Simulation summary

Compound & Symmetry & Theory & Result \\
\hline
Mn2FePtCo2 & P4mm & MACE-MPA-0 (machine-learned potential) & cell volume 77.16 Å³; number of formula units Z 1 \\
alpha-NiS & - & PET-OMAD-S (machine-learned potential) & unit cell volume 50.96 Å³; number of atoms in the cell 4; volume per atom 12.74 Å³ \\